First-principles data

Within HSE, C<sub>12</sub>H<sub>6</sub>Li<sub>2</sub>O<sub>4</sub> (dilithium naphthalenedicarboxylate) (space group P2<sub>1</sub>/c) is found to have a theoretical smallest valence-to-conduction band separation at the same k-point of 3.29 eV and a theoretical energy gap including spin-orbit interaction of 3.26 eV. YHf<sub>2</sub>F<sub>11</sub> (space group Ibam) was studied in HSE, where its theoretical smallest valence-to-conduction band separation at the same k-point equals 8.97 eV, its theoretical energy gap including spin-orbit interaction equals 8.87 eV and its theoretical min. direct gap (incl. SOC) equals 8.96 eV. Experiment gives RuSbS (P21/c) a density of 7.76 g/cm³ (arsenopyrite type, 298 K, X-ray density). Within HSE, RuSbS (space group P2<sub>1</sub>/c) is found to have a theoretical smallest valence-to-conduction band separation at the same k-point of 1.78 eV, a ρ of 7.80 g cm⁻³ and a ΔE vs. competing phases of -4 meV/atom. Within r²SCAN, NaLaMgWO<sub>6</sub> (space group F-43m) is found to have a theoretical smallest valence-to-conduction band separation at the same k-point of 3.09 eV. pyrite-type manganese disulfide was studied in r²SCAN, where its theoretical smallest valence-to-conduction band separation at the same k-point equals 1.28 eV. Within HSE, olivine-type sodium fluoroberyllate is found to have a theoretical smallest valence-to-conduction band separation at the same k-point of 9.14 eV. Within HSE, C<sub>18</sub>H<sub>16</sub> (space group P2<sub>1</sub>/c) is found to have a theoretical smallest valence-to-conduction band separation at the same k-point of 4.44 eV and a theoretical energy gap including spin-orbit interaction of 4.21 eV. MgGaSbSe (space group Pmn21) was studied in HSE, where its theoretical smallest valence-to-conduction band separation at the same k-point equals 1.66 eV. Within HSE, LiFeV(PO4)2(OH)2 (space group P1) is found to have a theoretical smallest valence-to-conduction band separation at the same k-point of 3.16 eV. Within HSE, KBa4Bi3O (space group I4/mcm) is found to have a theoretical smallest valence-to-conduction band separation at the same k-point of 1.43 eV, a theoretical energy gap including spin-orbit interaction of 1.09 eV and a theoretical min. direct gap (incl. SOC) of 1.19 eV. Experiment gives CdSiAs2 (I-42d) a band gap of 1.55 eV (chalcopyrite) and a density of 5.12 g/cm³ (chalcopyrite, X-ray density, X-ray diffraction). chalcopyrite cadmium silicon arsenide was studied in HSE, where its theoretical smallest valence-to-conduction band separation at the same k-point equals 1.44 eV and its ρ equals 5.03 g cm⁻³. Within HSE, Rb<sub>5</sub>HCl<sub>4</sub> (space group Immm) is found to have a theoretical smallest valence-to-conduction band separation at the same k-point of 4.90 eV and a theoretical energy gap including spin-orbit interaction of 4.44 eV.